With r2SCAN, we obtain for LiTm<sub>7</sub>Ta<sub>8</sub>C<sub>16</sub> (space group P-1, no. 2) a unit-cell volume of 403.8 Å³ and a number of atoms in the cell of 32. With PET-OMAD-S+D3(BJ) (machine-learned potential), we obtain for RbMg<sub>2</sub>AsSe (space group I-4m2, no. 119) a unit-cell volume (10 atoms) of 306.5 Å³. Calculations on ordered Cd<sub>0.5</sub>Hg<sub>0.5</sub>S (space group P-4m2, no. 115) with LDA yield a unit-cell volume (4 atoms) of 97.22 Å³ and a volume per atom of 24.30 Å³. With r2SCAN, we obtain for YNiRh<sub>4</sub>Ga<sub>2</sub> (space group P4/mmm, no. 123) a unit-cell volume of 117.4 Å³ and a number of formula units Z of 1. Calculations on Si<sub>2</sub>As<sub>2</sub>O (space group Cmc2<sub>1</sub>, no. 36) with LDA yield a unit-cell volume (20 atoms) of 379.9 Å³. Calculations on LiSnAs (space group R-3m) with LAK yield a unit-cell volume (hexagonal axes) of 438.1 Å³ and a number of atoms in the cell of 18. Calculations on Cd<sub>3</sub>AsSe<sub>4</sub>I (space group P6<sub>3</sub>mc, no. 186) with r²SCAN+D4 yield a unit-cell volume (Z = 2) of 522.5 Å³ and a volume per atom of 29.03 Å³. With PBEsol, we obtain for PrCr<sub>2</sub>Si<sub>2</sub>C (space group P4/mmm, no. 123) a unit-cell volume of 83.76 Å³ and a number of atoms in the cell of 6. Calculations on C11b Hf<sub>2</sub>Cu with HSEsol yield a unit-cell volume (Z = 2) of 110.5 Å³ and a volume per atom of 18.41 Å³. Calculations on LiUTiS4 (space group Imma) with r2SCAN yield a unit-cell volume (28 atoms) of 613.5 Å³. Calculations on Cs<sub>2</sub>NaP (space group P6<sub>3</sub>/mmc, no. 194) with r2SCAN yield a unit-cell volume (8 atoms) of 314.1 Å³ and a volume per atom of 39.26 Å³. With PBEsol, we obtain for TiSiC<sub>2</sub> (space group R3m, no. 160) a unit-cell volume (hexagonal axes) of 277.8 Å³ and a number of atoms in the cell of 24. With PET-OMAD-S (machine-learned potential), we obtain for Cs2Tl2Te2Se (space group P-1) a unit-cell volume of 297.6 Å³ and a number of atoms in the cell of 7. Calculations on InGa<sub>3</sub>BNP<sub>4</sub> (space group Cm, no. 8) with HSE06 yield a unit-cell volume of 347.3 Å³ and a number of atoms in the cell of 20. With r2SCAN, we obtain for Li5NCl2 (space group Immm) a unit-cell volume of 245.0 Å³ and a number of atoms in the cell of 16. With r2SCAN, we obtain for Ca<sub>4</sub>Sb<sub>3</sub> (space group I-43d, no. 220) a unit-cell volume of 850.1 Å³ and a number of atoms in the cell of 28. With r²SCAN+rVV10, we obtain for LiInNpBr<sub>6</sub> (space group P-31c, no. 163) a unit-cell volume (18 atoms) of 594.5 Å³. Calculations on Ga<sub>2</sub>PAs (space group Pmn2<sub>1</sub>, no. 31) with PBE yield a unit-cell volume of 177.8 Å³ and a number of formula units Z of 2. With PBEsol, we obtain for Ca<sub>2</sub>IrPtSn<sub>4</sub> (space group Amm2, no. 38) a unit-cell volume of 353.8 Å³ and a number of formula units Z of 2. With PET-OMAD-S (machine-learned potential), we obtain for ordered Ga<sub>0.75</sub>Al<sub>0.25</sub>P<sub>0.75</sub>Sb<sub>0.25</sub> (space group Pmm2, no. 25) a unit-cell volume (8 atoms) of 176.7 Å³. With r²SCAN+rVV10, we obtain for LaPd<sub>5</sub>Sb (space group P4/mmm, no. 123) a unit-cell volume (7 atoms) of 130.8 Å³. Calculations on CeRhSb (space group F-43m, no. 216) with r2SCAN yield a unit-cell volume (12 atoms) of 286.6 Å³. With MACE-MPA-0+D3(BJ) (machine-learned potential), we obtain for ordered BeSiAs<sub>1.5</sub>P<sub>0.5</sub> (space group C2, no. 5) a unit-cell volume of 287.7 Å³ and a number of atoms in the cell of 16. Calculations on Nb<sub>4</sub>GaGeC<sub>2</sub> (space group P-6m2, no. 187) with r2SCAN yield a unit-cell volume of 115.3 Å³ and a number of formula units Z of 1.